Calculations on Co2 Mn1 Ni1 in Pmm2, #25 with PBE yield a volume of the conventional unit cell of 44.50 Å³, a number of atoms in the cell of 4 and a volume per atom of 11.12 Å³.